DFT results

Within DFT-r2SCAN, BaLaFeTaO6 (I-4) is found to have a unit cell volume (Z = 2) of 264.2 Å³.
Within DFT-r2SCAN, ScNiCu (Cmcm) is found to have a cell volume V of 174.2 Å³ and a number of atoms in the cell of 12.
Sn2CGe (Cm) was studied in DFT-PBEsol, where its cell volume V (Z = 6) equals 515.5 Å³.
Within r2SCAN+rVV10, Sn3GeTe4 (R3m) is found to have a unit-cell volume (hexagonal axes) of 748.3 Å³ and a number of atoms in the cell of 24.
Within MACE-MPA-0 (machine-learned potential), Ba3Au2Cd2As4 (P-3m1) is found to have a unit cell volume of 310.4 Å³, a number of atoms in the cell of 11 and a volume per atom of 28.21 Å³.
Within DFT-r2SCAN, LiGa2 (Pmma) is found to have a volume of the unit cell of 100.9 Å³, a number of atoms in the cell of 6 and a volume per atom of 16.82 Å³.
Within DFT-r2SCAN, CsKLi2TiSe4 (P2) is found to have a volume of the conventional unit cell of 265.1 Å³ and a number of atoms in the cell of 9.
Within r2SCAN+D3(BJ), Al2NP (R3m) is found to have a cell volume V (hexagonal axes) of 178.1 Å³, a number of formula units Z of 3 and a volume per atom of 14.84 Å³.